Ni$_3$KTe$_3$ in Immm
functional: r²SCAN+rVV10
unit cell volume (28 atoms): 687.1 Å³

Ga$_6$NbZr in P4/mmm
functional: PBEsol
unit cell volume: 129.0 Å³
number of atoms in the cell: 8
volume per atom: 16.12 Å³

TaNO in C2/m
functional: PET-OMat-S (machine-learned potential)
unit cell volume: 329.6 Å³
number of formula units Z: 8
volume per atom: 13.73 Å³

HgNa$_2$Se$_2$ in I4/mmm
functional: PBEsol
unit cell volume: 290.8 Å³
number of atoms in the cell: 10
volume per atom: 29.08 Å³

RbBeSb in P-6m2
functional: AM05
unit cell volume: 88.30 Å³
number of formula units Z: 1

β-strontium cyanamide in R$\bar{3}$m
functional: r²SCANh
unit cell volume (hexagonal axes, Z = 3): 205.8 Å³

Ti$_3$Mg$_2$O$_8$ in P$\bar{1}$
functional: PBE0
unit cell volume: 272.2 Å³
number of atoms in the cell: 26

CdB$_2$GeO$_6$ in R$\bar{3}$
functional: MACE-MPA-0 (machine-learned potential)
unit cell volume (hexagonal axes): 301.6 Å³
number of formula units Z: 3

Cd3Be3SSe5 in Cm
functional: HSE06
unit cell volume (24 atoms): 528.0 Å³

WTiAs$_2$ in Imm2
functional: optB88-vdW
unit cell volume (Z = 2): 135.0 Å³

β-Cu$_2$BaS$_2$
functional: CHGNet 0.3.0 (machine-learned potential)
unit cell volume (10 atoms): 194.1 Å³
volume per atom: 19.41 Å³

shandite-type Pb$_2$Rh$_3$Se$_2$
functional: r2SCAN
unit cell volume (hexagonal axes): 421.3 Å³
number of atoms in the cell: 21

Mn$_5$PbBr$_{12}$ in C2/m
functional: r²SCAN+U+rVV10
unit cell volume: 1018 Å³
number of formula units Z: 2

SnIrRuSc in F$\bar{4}$3m
functional: r2SCAN
unit cell volume (16 atoms): 260.3 Å³

CoPd in Pm-3m
functional: EAM (force field)
unit cell volume: 26.15 Å³
number of atoms in the cell: 2

CdHgMgS$_3$ in Imm2
functional: PET-OMAD-S (machine-learned potential)
unit cell volume (Z = 2): 289.5 Å³

SnTi$_3$ in Pm$\bar{3}$m
functional: PBEsol
unit cell volume (Z = 1): 69.55 Å³

Ru$_7$Ti$_3$Ta$_2$ in P3m1
functional: PBEsol
unit cell volume (Z = 1): 180.7 Å³

WMo3S8 in Pmm2
functional: GFN1-xTB (tight binding)
remark: doubtful: it relaxed to a cell whose proportions differ from the given one's by over 8%
unit cell volume: 210.9 Å³
number of formula units Z: 1

In$_2$PBr in Pmn2$_1$
functional: PBE+D3(BJ)
unit cell volume: 235.1 Å³
number of atoms in the cell: 8
volume per atom: 29.39 Å³

ScLuY$_2$S$_6$ in C2/m
functional: PET-OMat-S (machine-learned potential)
unit cell volume: 432.2 Å³
number of formula units Z: 2

AuBa$_2$Li in Amm2
functional: r2SCAN
unit cell volume: 296.8 Å³
number of atoms in the cell: 8

MgKHBr$_2$ in Pmmm
functional: MACE-MPA-0 (machine-learned potential)
unit cell volume: 119.6 Å³
number of atoms in the cell: 5

La3SbO4(OH) in R3m
functional: r²SCAN+rVV10
unit cell volume (hexagonal axes): 1034 Å³
number of formula units Z: 6

magnesium orthosilicate in Pbam
functional: MACE-MPA-0 (machine-learned potential)
unit cell volume: 127.0 Å³
number of formula units Z: 2

ReZrSi in P$\bar{6}$2m
functional: r2SCAN
unit cell volume (Z = 3): 144.1 Å³

BiBa$_2$ScO$_6$ in P4/mmm
functional: LDA
unit cell volume (Z = 1): 145.7 Å³

ScAgS$_2$ in C2
functional: r2SCAN
unit cell volume (8 atoms): 158.7 Å³

GaAuSe$_2$ in P3m1
functional: r2SCAN
unit cell volume (4 atoms): 103.3 Å³

V$_2$ZrC in Cmcm
functional: PBEsol
unit cell volume (16 atoms): 200.6 Å³

ordered Cd$_{0.5}$Mg$_{0.5}$S$_{0.5}$Te$_{0.5}$ in R3m
functional: PBE
unit cell volume (hexagonal axes): 353.3 Å³
number of atoms in the cell: 12
volume per atom: 29.44 Å³

SnCu$_4$As$_{10}$ in R3m
functional: r2SCAN
unit cell volume (hexagonal axes): 1001 Å³
number of formula units Z: 3
volume per atom: 22.24 Å³